| compound | space group | case | theory | defect formation energy at the valence band maximum (q = +1) [eV] | defect formation energy at the valence band maximum (q = 0) [eV] | defect formation energy at the valence band maximum (q = -1) [eV] |
|---|---|---|---|---|---|---|
| NbO(AsO4) | P4/n | Si on As's site, in the growth that favours it most | r²SCAN with HSE06 band edges | 2.11 | 2.14 | 3.17 |